Computed values

Ta2O5 in Cmmm was studied in DFT (LDA), where its unit-cell volume equals 190.4 Å³, its number of formula units Z equals 2 and its volume per atom equals 13.60 Å³. Within DFT (r2SCAN), CdPbN<sub>2</sub> in No. 122 is found to have a unit-cell volume (16 atoms) of 272.0 Å³. Within hybrid DFT (HSE06), WNi3 in P63/mmc is found to have a unit-cell volume (8 atoms) of 92.47 Å³ and a volume per atom of 11.56 Å³. Within r2SCAN+rVV10, BaLuYSn2Se in Pmmn is found to have a unit-cell volume (Z = 2) of 350.0 Å³ and a volume per atom of 29.17 Å³. LaAu<sub>2</sub> in No. 191 was studied in WC, where its unit-cell volume equals 70.23 Å³ and its number of formula units Z equals 1. Within DFT-PBEsol, Cu<sub>2</sub>GaBO<sub>4</sub> in No. 82 is found to have a unit-cell volume (16 atoms) of 154.7 Å³. Lu<sub>5</sub>Y<sub>3</sub>O<sub>12</sub> in No. 24 was studied in DFT (r2SCAN), where its unit-cell volume equals 1142 Å³ and its number of atoms in the cell equals 80. Ca2PdPtIn in C2 was studied in BEEF-vdW, where its unit-cell volume (Z = 4) equals 477.3 Å³ and its volume per atom equals 23.87 Å³. Within DFT-PBE, Hf4GaN3 in P63/mmc is found to have a unit-cell volume of 216.2 Å³ and a number of formula units Z of 2. NiCu<sub>4</sub> in No. 12 was studied in MACE-MPA-0 (machine-learned potential), where its unit-cell volume equals 117.6 Å³ and its number of formula units Z equals 2. Within DFT-PBE, tetragonal lanthanum carbide is found to have a unit-cell volume of 102.4 Å³ and a number of atoms in the cell of 6. Within DFT (r2SCAN), Au<sub>2</sub>CdSn<sub>7</sub> in No. 160 is found to have a unit-cell volume (hexagonal axes, Z = 3) of 892.2 Å³ and a volume per atom of 29.74 Å³. Within DFT (r2SCAN), D019 WIr<sub>3</sub> is found to have a unit-cell volume of 115.6 Å³ and a number of formula units Z of 2. Within GFN1-xTB (tight binding), B<sub>8</sub>N<sub>7</sub>P in No. 42 is found to have a unit-cell volume of 625.6 Å³, a number of formula units Z of 4 and a volume per atom of 9.774 Å³. TiVPd<sub>8</sub> in No. 83 was studied in DFT (r2SCAN), where its unit-cell volume (Z = 1) equals 148.0 Å³. CoAsO<sub>2</sub>Cl in No. 11 was studied in r2SCAN+U, where its unit-cell volume equals 147.7 Å³ and its number of formula units Z equals 2. Within PET-MAD-S 1.6 (machine-learned potential), In<sub>4</sub>AlSbPAs<sub>5</sub> in No. 8 is found to have a unit-cell volume (Z = 2) of 667.8 Å³. Within DFT-PBEsol, double perovskite Ba2MgWO6 in Fm-3m is found to have a unit-cell volume (40 atoms) of 526.1 Å³. YMg<sub>2</sub>Rh<sub>4</sub>Sn in No. 166 was studied in DFT (r2SCAN), where its unit-cell volume (hexagonal axes) equals 394.6 Å³ and its number of formula units Z equals 3. Within PW91, Ag<sub>3</sub>Pt in No. 221 is found to have a unit-cell volume (4 atoms) of 68.46 Å³. LaScTa2O8 in #3 was studied in DFT (r2SCAN), where its unit-cell volume equals 154.2 Å³ and its number of formula units Z equals 1. VN in P63/mmc was studied in DFT-PBE, where its unit-cell volume equals 34.30 Å³ and its number of atoms in the cell equals 4. Within DFT (r2SCAN), Y<sub>5</sub>CoHg<sub>4</sub> in No. 123 is found to have a unit-cell volume (10 atoms) of 242.9 Å³. ZrMo<sub>3</sub>N<sub>2</sub> in No. 38 was studied in SevenNet-0 (machine-learned potential), where its unit-cell volume equals 161.3 Å³ and its number of formula units Z equals 2. HoAuGe in No. 186 was studied in DFT-PBE, where its unit-cell volume (6 atoms) equals 125.7 Å³. Nb<sub>3</sub>MoN<sub>6</sub> in No. 11 was studied in DFT (r2SCAN), where its unit-cell volume equals 196.8 Å³ and its number of formula units Z equals 2. Cs2HgF4 in I4/mmm was studied in DFT (LDA), where its unit-cell volume equals 289.4 Å³, its number of atoms in the cell equals 14 and its volume per atom equals 20.67 Å³. Within DFT (r2SCAN), DyRh3B2 in #191 is found to have a unit-cell volume of 78.12 Å³ and a number of formula units Z of 1. ZrSnPtSe<sub>6</sub> in No. 156 was studied in rVV10, where its unit-cell volume equals 224.6 Å³ and its number of atoms in the cell equals 9. Within DFT-PBEsol, CoNiAs in Pnma is found to have a unit-cell volume of 141.9 Å³, a number of atoms in the cell of 12 and a volume per atom of 11.82 Å³. Within DFT-PBEsol, Cd<sub>4</sub>AlGa<sub>3</sub>As<sub>4</sub>S<sub>4</sub> in No. 160 is found to have a unit-cell volume (hexagonal axes) of 1131 Å³ and a number of atoms in the cell of 48. α-gallium sesquioxide was studied in DFT-PBE, where its unit-cell volume (hexagonal axes, 30 atoms) equals 302.6 Å³ and its volume per atom equals 10.09 Å³.